{"formula": "HfZr2TiSi6Se2", "sg": "Amm2", "xc": "r2SCAN", "unit cell volume [Å³]": 408.0, "number of atoms in the cell": 24}
{"formula": "ZnSiSe", "sg": "Pmn21", "xc": "r2SCAN", "unit cell volume [Å³]": 262.4, "number of formula units Z": 4}
{"formula": "RePt₆Zn", "sg": "P4/mmm", "xc": "r2SCAN", "unit cell volume (8 atoms) [Å³]": 119.7}
{"formula": "CaMg2P2", "sg": "P-3m1", "xc": "r2SCAN", "unit cell volume [Å³]": 107.4, "number of atoms in the cell": 5}